Formula	Symmetry	Functional	Result
rhombohedral hafnium zirconium nitride (Hf2ZrN2)	R-3m	r²SCAN	cell volume V (hexagonal axes) 211.1 Å³; number of formula units Z 3; volume per atom 14.07 Å³
orthorhombic lead tin oxide (PbSnO4)	Cmmm	HSE06	cell volume (12 atoms) 154.9 Å³
monoclinic Mg6Sb3As	Cm	PET-MAD-S 1.6 (machine-learned potential)	unit cell volume (20 atoms) 497.3 Å³
monoclinic indium gallium aluminum arsenide (InGa2AlAs4)	C2/m	LDA	unit-cell volume (16 atoms) 309.5 Å³
hexagonal nickel	P6/mmm	MACE-MPA-0 (machine-learned potential)	unit cell volume (3 atoms) 32.89 Å³
La3CuO2S3	Pnma	r2SCAN+D3	volume of the conventional unit cell 684.7 Å³; number of atoms in the cell 36
monoclinic Ga4As3P	Cm	PET-OMAD-S (machine-learned potential)	unit cell volume 352.4 Å³; number of formula units Z 2
orthorhombic intermetallic Nb2WRh3Al6	Cmmm	r²SCAN	conventional cell volume (Z = 2) 352.0 Å³
tetragonal cerium manganese germanide (CeMn2Ge2)	I4/mmm	PET-OMat-S (machine-learned potential)	cell volume V (10 atoms) 173.2 Å³
orthorhombic intermetallic Ta4CoNi	F222	PET-OMat-S (machine-learned potential)	unit cell volume 373.7 Å³; number of formula units Z 4
Al2B2N3P	Cm	GGA-PBE	unit cell volume (Z = 2) 159.0 Å³; volume per atom 9.935 Å³
tetragonal nickel disilicide	I4/mmm	PET-OMat-S (machine-learned potential)	cell volume 76.67 Å³; number of atoms in the cell 6
orthorhombic Cu2SiTe2Se	Cmc21	r²SCAN	volume of the unit cell (24 atoms) 578.9 Å³
orthorhombic intermetallic ScTaPd6	Cmmm	GGA-PBEsol	cell volume V (48 atoms) 723.2 Å³
CSe2	P42/mnm	SevenNet-0+D3(BJ) (machine-learned potential)	cell volume V 187.3 Å³; number of atoms in the cell 6; volume per atom 31.22 Å³
trigonal In3Al3N5P	P3m1	GGA-PBEsol	cell volume 168.4 Å³; number of formula units Z 1; volume per atom 14.03 Å³
tetragonal intermetallic V3Pd2	I4/mmm	r2SCAN+SOC	cell volume V (10 atoms) 138.9 Å³; volume per atom 13.89 Å³
GdCr4C4	I4/m	GGA-PBEsol	volume of the conventional unit cell 190.0 Å³; number of formula units Z 2
tetragonal scandium yttrium nitride (Sc3Y2N5)	I4/mmm	optB86b-vdW	cell volume V 254.2 Å³; number of atoms in the cell 20; volume per atom 12.71 Å³
tetragonal manganese iron germanide (MnFeGe4)	I422	GGA-PBE	cell volume 174.7 Å³; number of formula units Z 2; volume per atom 14.56 Å³
hexagonal lanthanum oxide	P-3m1	PBE0	conventional cell volume (Z = 1) 81.75 Å³
tetragonal cesium silver cadmium telluride (CsAgCdTe2)	I-4m2	HSE06	conventional cell volume 347.0 Å³; number of atoms in the cell 10
tetragonal thallium scandium fluoride (TlScF4)	P4/mmm	PET-MAD-S 1.6 (machine-learned potential)	unit cell volume 106.8 Å³; number of formula units Z 1; volume per atom 17.81 Å³
cubic intermetallic TiMn2Rh	Fm-3m	r²SCAN	cell volume (16 atoms) 229.1 Å³; volume per atom 14.32 Å³